DFT results

HSE06 hybrid DFT run on AgMg2InTe4 (I-42m, no. 121), Va_Te center finished: (+2/0) level relative to the valence band maximum = 0.82 eV, (+2/0) level's depth below the conduction band minimum = 1.23 eV, (0/-1) level relative to the valence band maximum = 2.05 eV, (0/-1) level's depth below the conduction band minimum = 0.01 eV
HSE06 hybrid DFT run on Li3P7 (P2_12_12_1, no. 19), Va_P center, Wyck. 4a, frac. coords. 0.03 0.94 0.57 (remark: further charges may be stable) finished: (+1/0) level relative to the valence band maximum = 1.24 eV, (+1/0) level's depth below the conduction band minimum = 1.29 eV, (0/-1) level relative to the valence band maximum = 1.42 eV, (0/-1) level's depth below the conduction band minimum = 1.12 eV, (-1/-2) level relative to the valence band maximum = 1.55 eV, (-1/-2) level's depth below the conduction band minimum = 0.99 eV